orthorhombic VOF$_{3}$ (space group Cmc2$_{1}$) by r2SCAN+rVV10 shifted to the HSE06 gap → refractive index n (λ → ∞) 1.89, clamped-ion dielectric permittivity ε(∞) 3.57, refractive index at 589 nm 1.94, birefringence Δn at long wavelengths 0.053, Δn at 589 nm 0.061, ν$_{d}$ 25
trigonal InGeIrO$_{6}$ (space group P$\bar{3}$1c), at 600 K by r²SCAN → median heat-carrier MFP 27 nm, median group velocity of heat-carrying phonons 2.9 km/s, median phonon lifetime (heat-carrying modes) 8.9 ps
trigonal Ga$_{5}$PdLa$_{3}$O$_{14}$ (space group P321) by r²SCAN → computed minimum direct band gap 2.38 eV
monoclinic PaNa$_{3}$Ge$_{2}$S$_{6}$ (space group C2/m) by r²SCAN → valence-band separation E$_{v1}$ − E$_{v2}$ 0.45 eV
Pb2HgO2I2 (space group C2/m) by r2SCAN+rVV10 → √⟨u_a²⟩ of O at 298 K 0.105 angstrom, root-mean-square displacement of oxygen atoms along b at 298 K 0.117 angstrom, √⟨u_a²⟩ of I at 298 K 0.129 angstrom, root-mean-square displacement of iodine atoms along b at 298 K 0.120 angstrom
Cs2CuAl3F12 (space group R-3m) by HSE06 → computed VBM–CBM gap 3.80 eV
monoclinic CeLi$_{2}$K$_{2}$S$_{4}$ (space group C2/m) by r²SCAN → electric field gradient (EFG) V$_{zz}$ at potassium nuclei -0.59 ×10²¹ V/m², K quadrupolar asymmetry parameter η$_{Q}$ 0.31, unsigned quadrupole coupling constant (QCC) of K 0.867 MHz, highest zero-field quadrupole resonance frequency of the K nuclei 0.441 MHz, electric field gradient (EFG) V$_{zz}$ at lithium nuclei -0.042 ×10²¹ V/m², Li quadrupolar asymmetry parameter η$_{Q}$ 0.57
triclinic C$_{9}$H$_{13}$N$_{4}$NdO$_{9}$ (space group P$\bar{1}$) by r2SCAN+rVV10 → incompressibility 34 GPa
triclinic Zr$_{13}$Mg$_{4}$O$_{30}$(113) slab (space group P$\bar{1}$) by r²SCAN → γ$_{surf}$ 1.09 J/m²
monoclinic Ta$_{6}$Fe$_{2}$Ba$_{3}$O$_{21}$ (space group C2/c) by r2SCAN+U → conduction-band effective mass 3.50 m₀
triclinic NbTa$_{3}$O$_{6}$ (space group P$\bar{1}$) by HSE06 → computed VBM–CBM gap 0.95 eV
tetragonal Mo$_{4}$WSi$_{3}$ (space group I4/mcm) by r²SCAN → shear modulus 133 GPa, E 342 GPa, Poisson's ratio (μ) 0.28, crystal density 9.48 g/cc, modulus of hydrostatic compression 261 GPa, A$_{U}$ 0.11
B3N2P (space group I-4m2), at 20 GPa by DD-RSH-CAM → computed VBM–CBM gap 2.11 eV
tetragonal ZnBiO$_{2}$F (space group P4mm) by r2SCAN+rVV10 → Bi RMS displacement per axis at 0 K 0.032 angstrom, Zn RMS displacement per axis at 0 K 0.041 angstrom, O RMS displacement per axis at 0 K 0.056 angstrom, F RMS displacement per axis at 0 K 0.076 angstrom
monoclinic VHfSe$_{2}$Te$_{2}$ (space group P2/m) by LDA (remark: doubtful) → cell volume per atom 23.0 Å^3/atom
rhombohedral Ir$_{12}$BaB$_{6}$ (space group R$\bar{3}$m) by r²SCAN → reflectivity (450 nm) 55 %, reflectivity (550 nm) 55 %, reflectivity (633 nm) 56 %, reflectivity (650 nm) 57 %
tetragonal PtRb$_{2}$I$_{4}$ (space group I4/mmm) by HSE06 → computed VBM–CBM gap 2.39 eV
tetragonal SnHgRb$_{2}$Te$_{4}$(110) slab (space group I$\bar{4}$2m), terminated by half a plane of Rb, with Te beneath, from the bulk band edges by HSE06 → valence band maximum below the vacuum level 3.66 eV
hexagonal YF$_{3}$ (space group P6$_{3}$/m), Mg$_\text{Y}$ center by r2SCAN with HSE06 band edges → full width at half maximum of the emission band at room temperature for electron capture at charge 0 1.06 eV
tetragonal EuLaBa$_{10}$ (space group I4/mmm) by GGA-PBEsol → crystal density 4.300 g/cc, mean nearest-neighbour distance 4.071 angstrom, cell parameter a 6.620 angstrom, length of lattice vector c 29.33 angstrom, avg. NN distance at the Eu site (8 neighbors) 3.951 angstrom
monoclinic MnHgIO$_{6}$ (space group C2) by r²SCAN → mercury 5d density of states at the Fermi energy per eV per mercury atom 0.007, manganese 3d density of states at the Fermi energy per eV per manganese atom 0.40, iodine 5p density of states at the Fermi energy per eV per iodine atom 0.010, oxygen 2p density of states at the Fermi energy per eV per oxygen atom 0.058
monoclinic V$_{5}$Te$_{8}$ (space group C2/m) by r2SCAN+rVV10 → shear modulus 34.7 GPa, E 85.7 GPa, Poisson's ratio (μ) 0.24, crystal density 6.57 g/cc, modulus of hydrostatic compression 53.5 GPa, A$_{U}$ 0.40
cubic FeCoLa$_{2}$O$_{6}$ (space group Fm$\bar{3}$m) by r2SCAN+U → magnetic moment 0.00 μ_B/atom
monolayer WS$_{2}$ supported on Pt(111) by r2SCAN+rVV10 → work of adhesion W$_{adh}$ for rigid separation 0.923 J/m², height of the monolayer above the substrate surface 2.47 angstrom, work function Φ of the contact 5.85 eV, vacuum level change (sheet-covered minus bare surface) -0.961 eV